Calculated properties

When ordered Cd$_{0.5}$Zn$_{0.5}$Te (space group Amm2) is calculated with DFT (PBEsol), the calculated bandgap energy is 0.0 eV.